Crystal, Space group, Theory, Cell volume V [Å³], Number of formula units Z, Volume per atom [Å³]
ScIrGa, Pnma, PET-MAD-S 1.6 (machine-learned potential), 203.5, 4, 16.95